formula	space group	method	calculated offset of the absorption onset above the band gap [eV]	E_onset (direct absorption, α = 10/μm) [eV]	coefficient of direct absorption for 589 nm light [per μm]	maximum theoretical PV efficiency for a 0.5-micrometer-thick absorber (direct absorption only) [%]
LaPuNIBr2	C2/m	r²SCAN+rVV10 shifted to the HSE06 gap	0.00	2.96	0.00	12.6
monoclinic HfI4	C2/c, monoclinic	r²SCAN shifted to the HSE06 gap+SOC	0.19	3.00	0.00	7.6
orthorhombic InPdAgO4	Imma, orthorhombic	r²SCAN shifted to the HSE06 gap	0.66	2.17	7.2	14.5
tetragonal NbTaAg6Te8	P-4m2, tetragonal	r²SCAN+rVV10 shifted to the HSE06 gap	0.54	2.48	0.17	13.9
orthorhombic CuBaAsS3	Pbam, orthorhombic	r²SCAN shifted to the HSE06 gap	0.27	3.13	0.00	11.9
monoclinic C10H8N4O2	P2_1/c, monoclinic	r²SCAN+rVV10 shifted to the HSE06 gap	0.03	2.38	0.00	15.3
trigonal Ac2TeSF2	P-3m1, trigonal	r²SCAN shifted to the HSE06 gap	0.07	3.65	0.00	13.0
trigonal Sn2KRbSb2	P3m1, trigonal	r²SCAN+rVV10 shifted to the HSE06 gap	0.46	1.97	21	18.5